Calculated properties

PET-MAD-S 1.6 (machine-learned potential) gives AlIr6Zr (space group P4/mmm) a volume of the conventional unit cell (Z = 1) of 118.7 Å³ and a volume per atom of 14.84 Å³. PET-OMat-S (machine-learned potential) predicts that Zn2CuPdSr4 (space group P-6) has a volume of the conventional unit cell of 819.2 Å³ and a number of formula units Z of 3. r2SCAN predicts that TaTi2HfSi4 (space group Pmmm) has a volume of the conventional unit cell (8 atoms) of 124.0 Å³. PBEsol predicts that Al4Ni2PtCu (space group C2/m) has a volume of the conventional unit cell of 203.0 Å³ and a number of atoms in the cell of 16. r²SCAN+rVV10 predicts that CrV2S4Se2 (space group P3m1) (remark: doubtful) has a volume of the conventional unit cell of 172.6 Å³, a number of formula units Z of 1 and a volume per atom of 19.18 Å³. r2SCAN gives RbAg3Br4 (space group Pmn21) a volume of the conventional unit cell (16 atoms) of 535.5 Å³. r²SCAN+rVV10 predicts that Ba7O4I6 (space group C2/m) has a volume of the conventional unit cell (34 atoms) of 1215 Å³. r²SCAN+rVV10 gives ZrTeI (space group R-3m) a volume of the conventional unit cell (hexagonal axes, Z = 6) of 561.4 Å³ and a volume per atom of 31.19 Å³. HISS predicts that InB3SbAs3 (space group Pm) has a volume of the conventional unit cell (8 atoms) of 140.8 Å³ and a volume per atom of 17.60 Å³. r2SCAN predicts that lead(II) squarate (PbC4O4) (space group I41/amd) has a volume of the conventional unit cell (Z = 4) of 560.9 Å³ and a volume per atom of 15.58 Å³. r2SCAN gives SiGe3 (space group Imm2) a volume of the conventional unit cell (16 atoms) of 352.5 Å³. TPSS gives L12 Pt3Zn (space group Pm-3m) a volume of the conventional unit cell of 59.15 Å³, a number of formula units Z of 1 and a volume per atom of 14.79 Å³. PW91 predicts that NiAs-type niobium(II) sulfide has a volume of the conventional unit cell of 64.19 Å³ and a number of atoms in the cell of 4. r²SCAN+rVV10 gives AlSeCl (space group P21/c) a volume of the conventional unit cell of 315.5 Å³, a number of formula units Z of 4 and a volume per atom of 26.29 Å³. GFN1-xTB (tight binding) predicts that Al2PAs (space group P3m1) has a volume of the conventional unit cell (4 atoms) of 85.77 Å³. r2SCAN predicts that WZnLaNaO6 (space group C2/m) has a volume of the conventional unit cell of 484.4 Å³, a number of formula units Z of 4 and a volume per atom of 12.11 Å³. r2SCAN predicts that platinum digermanide (PtGe2) (space group Pnnm) has a volume of the conventional unit cell of 106.3 Å³ and a number of atoms in the cell of 6. MACE-MPA-0 (machine-learned potential) gives In4Au8Zr5Hf3 (space group Amm2) a volume of the conventional unit cell of 826.8 Å³, a number of formula units Z of 2 and a volume per atom of 20.67 Å³. r2SCAN predicts that Ni15MnV4 (space group P4/mmm) has a volume of the conventional unit cell (Z = 1) of 219.8 Å³. revTPSS predicts that HgYCsSe3 (space group Cmcm) has a volume of the conventional unit cell (24 atoms) of 758.9 Å³. r2SCAN gives FeMg7Li8Rb8O16 (space group Cm) a volume of the conventional unit cell of 1113 Å³, a number of formula units Z of 2 and a volume per atom of 13.91 Å³. PBEsol gives Nb2InAlO8 (space group Cm) a volume of the conventional unit cell of 312.4 Å³ and a number of atoms in the cell of 24. LDA predicts that Ge3Hf3N8 (space group P-6) has a volume of the conventional unit cell of 199.7 Å³ and a number of formula units Z of 1. OFR2 predicts that anti-CdI2-type ditantalum carbide has a volume of the conventional unit cell of 41.16 Å³, a number of atoms in the cell of 3 and a volume per atom of 13.72 Å³.